- La2ScAlO6 [P21/c], Mg on Sc's site, in the growth that favours it most: r²SCAN with HSE06 band edges formation energy (charge -1, Fermi level at VBM) 1.83 eV